Calculated properties

1. Sr₅As₄ (space group Cmce), for T = 300 K: r²SCAN+rVV10 median free path (heat carriers) 19 nm, median speed (heat carriers) 2.1 km/s, median lifetime (heat carriers) 7.5 ps
2. Ba₂GaBiP (space group P2₁/m): r²SCAN+rVV10 plasma frequency 2.52 eV, rms Fermi velocity 4.64 ×10⁵ m/s, resistivity times mean free path 38.1 ×10⁻¹⁶ Ω m², lowest plasma frequency 0.74 eV, highest plasma frequency 4.09 eV, resistivity times mean free path along best axis 14.9 ×10⁻¹⁶ Ω m²